Computed values

CsRbPb2Sb2 in P3m1 | r2SCAN+rVV10 | calculated least direct gap: 0.72 eV | calculated band gap with spin-orbit coupling: 0.24 eV
ZnHfN$_{2}$ in P3m1 | HSE | calculated least direct gap: 3.73 eV
K2AgAsO4 in I-4 | HSE | calculated least direct gap: 3.49 eV | calculated band gap with spin-orbit coupling: 3.25 eV
β-gallia, structure relaxed at the r²SCAN level | G0W0 from r2SCAN | calculated least direct gap: 4.92 eV [measured: smallest direct gap 4.9 eV (β, ARPES)]